[HISS] Fe-Co-Ga compound FeCo5Ga6 in Immm, no. 71, (001) surface plane, t_film = 6.0 Å: magnetic moment per atom = 0.94 μ_B/atom
[r²SCAN] Hf-Co-Rh compound Hf3Co2Rh in Cmmm, no. 65: magnetic moment per atom = 0.43 μ_B/atom
[r²SCAN+rVV10] calcium cadmium oxide Ca2CdO3 in Fddd, no. 70: magnetic moment per atom = 0.00 μ_B/atom
[r²SCAN] strontium silver gold germanide SrAgAuGe in Imm2, no. 44: magnetic moment per atom = 0.00 μ_B/atom
[r²SCAN+rVV10] AgBi3 in Cmce: magnetic moment per atom = 0.00 μ_B/atom
[r²SCAN] LiLaNp2O8 in Cmmm: magnetic moment per atom = 0.00 μ_B/atom
[r²SCAN] mooihoekite Cu9Fe9S16 (remark: the magnetic order is undecided): magnetic moment per atom = 0.09 μ_B/atom
[r²SCAN] WFe2Ni in P4/mmm, at 2.5 GPa: magnetic moment per atom = 0.50 μ_B/atom
[HSE] Mn5HgS2Te4 in P3m1, no. 156 (remark: not the ground state): magnetic moment per atom = 2.08 μ_B/atom
[r²SCAN] double perovskite Ba2YBiO6: magnetic moment per atom = 0.00 μ_B/atom
[r²SCAN] C14 HfFe2 in P63/mmc, (10-10) surface, 4.2 Å film: magnetic moment per atom = 1.53 μ_B/atom
[r²SCAN] perovskite LaWN3: magnetic moment per atom = 0.00 μ_B/atom
[r²SCAN] MgScAlTiO6 in R3, no. 146: magnetic moment per atom = 0.00 μ_B/atom
[GGA-PBEsol] D019 MoCo3 in P63/mmc, -3% uniaxial strain along [1-100], other dimensions held: magnetic moment per atom = 0.16 μ_B/atom
[r²SCAN] Mg3Mn2Al3 in P4/mmm: magnetic moment per atom = 0.00 μ_B/atom
[r²SCAN] HfTi3CN3 in R3m, no. 160: magnetic moment per atom = 0.00 μ_B/atom
[r²SCAN] Sr2TeCl2 in P-3m1, no. 164: magnetic moment per atom = 0.00 μ_B/atom
[r²SCAN+U] NiGeO3 in R-3: magnetic moment per atom = 0.00 μ_B/atom
[r²SCAN+rVV10] La2Mg2Te5 in R-3m: magnetic moment per atom = 0.00 μ_B/atom
[r²SCAN-L] Hf-Cr-Ir compound HfCrIr6 in P4/mmm, no. 123: magnetic moment per atom = 0.10 μ_B/atom
[r²SCAN] Zr2CrSi2 in P4/mbm: magnetic moment per atom = 0.00 μ_B/atom
[r²SCAN] strontium vanadium cobalt phosphide SrVCoP2 in I-4m2, no. 119: magnetic moment per atom = 0.00 μ_B/atom
[r²SCAN] MnFeGa in I4mm: magnetic moment per atom = 2.00 μ_B/atom
[r²SCAN] MnGa2SbO8 in Cmmm, at 5 GPa: magnetic moment per atom = 0.17 μ_B/atom